TaV2/4H-SiC(0001) interface | DFT (r2SCAN) | interface energy 0.37 J/m²
MoSi2 on c-BN(001) | DFT (r2SCAN) | interface energy 4.83 J/m²
TaSi2/Si(100) interface, with Ag segregated at the interface | DFT (r2SCAN) | interface energy 1.60 J/m²
Rh2Sn/4H-SiC(000-1) interface | DFT (r2SCAN) | interface energy 0.75 J/m²
Sc2Sb/SiGe(100) interface | DFT (r2SCAN) | interface energy 0.04 J/m²
La2Ni3/6H-SiC(000-1) interface | DFT (r2SCAN) | interface energy 0.86 J/m²
Ti2Ga/β-Ga2O3(-201) interface | DFT (r2SCAN) | interface energy -1.33 J/m²
NiSi2 on AlP(110) | DFT (r2SCAN) | interface energy 1.12 J/m²